Crystal  Symmetry  Case  Functional  Result
V4GaAl  P4/mmm  -  DFT-r2SCAN  maximum spin moment within an atomic sphere 0.99 Bohr magnetons
Ag4HfTe3S  Cm  -  DFT-PBEsol  shear sound speed (polycrystalline) 1.551 km/s; Debye temperature (elastic) 172.7 K
MgHg2Te3  Cc  -  HSE06 with spin-orbit coupling  offset of the lowest direct bandgap above the fundamental bandgap (HSE06 hybrid functional with spin–orbit interaction) 0.00 eV; HSE06 band gap reduction due to spin-orbit coupling 0.29 eV
NaSbO2  C2/c  -  DFT-r2SCAN  ρ_calc 4.12 g/cm³; cohesive energy per atom 3.91 eV atom⁻¹
KSnS3  P-1  (001) in-plane biaxial strain of -3%  DFT-PBEsol  energy relative to the unstrained structure 4.409 meV/atom; mean in-plane stress (negative in compression) -0.865 GPa
Sc2Mg2Ti  I4/mmm  -  DFT-r2SCAN  ρλ along the worst axis 41.6 ×10⁻¹⁶ Ω m²
Nb5Pt  Cmmm  -  DFT-r2SCAN  Debye temperature (elastic) 328.5 K
MgCdTe2  P-4m2  -  r²SCAN+rVV10  conduction-band effective mass parallel to the ab plane 0.16 m₀; electron m* (∥ c) 0.18 m₀
BaVAs2O8  P2_1/c  -  r²SCAN+U  elastic tensor component C46 -8.2 GPa
Ta2NbGa  P4/mmm  -  DFT-r2SCAN  Drude plasma frequency 4.14 eV; Fermi-surface rms average of vF 4.83 ×10⁵ m/s; product of resistivity and mean free path 14.7 ×10⁻¹⁶ Ω m²; ħω_p,min 3.81 eV; maximum plasma frequency 4.74 eV; resistivity scaling figure of merit ρλ for the best axis 11.4 ×10⁻¹⁶ Ω m²
Sr6CdHf(BO3)6  R-3  temperature: 300 K  DFT-r2SCAN  lattice thermal conductivity (κl) along [100] 1.4 W/m-K; lattice thermal conductivity along the b axis 1.4 W/m-K; κ_lat (c axis) 1.8 W/m-K
CdZnGe2O6  C2/c  -  DFT-r2SCAN  V/N 11.9 Å³ per atom